Calculated properties

Li2Zr3N4 (space group R-3m) by r2SCAN => E_form -1.58 eV/atom